r2SCAN+rVV10 predicts that Na3HoCl6 (P21/c) has a per-axis rms displacement of Na atoms from equilibrium at 298 K of 0.188 Å, a per-axis rms displacement of Ho atoms from equilibrium at 298 K of 0.123 Å and a per-axis rms displacement of Cl atoms from equilibrium at 298 K of 0.165 Å.

r²SCAN gives orthorhombic perovskite bismuth indate (#33) a per-axis rms displacement of Bi atoms from equilibrium at 298 K of 0.082 Å, a per-axis rms displacement of In atoms from equilibrium at 298 K of 0.072 Å and a per-axis rms displacement of O atoms from equilibrium at 298 K of 0.091 Å.

r²SCAN gives NpLi₄O₅ (#87) a per-axis rms displacement of Li atoms from equilibrium at 298 K of 0.126 Å, a per-axis rms displacement of Np atoms from equilibrium at 298 K of 0.058 Å and a per-axis rms displacement of O atoms from equilibrium at 298 K of 0.088 Å.

r²SCAN predicts that ruthenium (Ru) has a per-axis rms displacement of Ru atoms from equilibrium at 298 K of 0.049 Å.